We ran GGA-PBEsol on NiSc [Pm-3m] (at 4 GPa) and found that its density of states within about 0.2 eV of the Fermi level is 0.625 states/eV per atom, its mean Fermi velocity is 6.280 10⁵ m/s, its shear modulus (Hill average) is 54.01 GPa, its Young's modulus (Hill average) is 143.0 GPa, its elastic constant C11 is 201.1 GPa and its elastic constant C12 is 101.9 GPa. When MoS4 [R-3] is calculated with r2SCAN, for the best-conducting or the mean polarisation (remark: above a zero of ε1 at 0.63 eV that is too damped to count), the energy of the lowest plasmon for the best-conducting or the mean polarisation is 7.13 eV. When Sn2Eu6NCl [Fm-3m] is calculated with r²SCAN, the shear modulus is 29.7 GPa and the Young's modulus is 72 GPa. When a sheet of GeSb2SeTe3 [R3m] (1 layer) is calculated with LDA, the cleavage energy is 0.37 J/m². When KAs2BrCl6 [Cmcm] is calculated with r2SCAN+rVV10, the density is 2.50 g/cm³, the energy above competing phases is 53 meV/atom and the cohesive energy is 2.72 eV/atom. We ran r²SCAN on Na3PdO2 [Ibam] and found that its density is 4.19 g/cm³, its cohesive energy is 3.30 eV/atom and its states at Fermi level is 0.687 per eV per atom. When Pd2LaO6 [P-31m] is calculated with r²SCAN, the density is 6.17 g/cm³, the energy above competing phases is 63 meV/atom, the cohesive energy is 4.56 eV/atom and the states at Fermi level is 0.55 per eV per atom. We ran r2SCAN+rVV10 on WSrS4 [I4_1/a] and found that its mean electron mass is 0.94 electron masses. When RhSrSi [P4/nmm] is calculated with r2SCAN+rVV10, the density is 4.99 g/cm³, the energy above competing phases is -15 meV/atom, the cohesive energy is 5.03 eV/atom and the states at Fermi level is 0.43 per eV per atom. We ran r²SCAN on Be4Ni5P [C2/m] and found that its net moment is 0.00 μB per atom. We ran r2SCAN+rVV10 on InBa2O3F [I4mm] and found that its density is 6.37 g/cm³, its energy above competing phases is -20 meV/atom and its cohesive energy is 5.24 eV/atom. When Ni4SnAsP2 [Pmn21] is calculated with r²SCAN, the density is 7.34 g/cm³, the energy above competing phases is 19 meV/atom, the cohesive energy is 4.33 eV/atom and the states at Fermi level is 0.35 per eV per atom.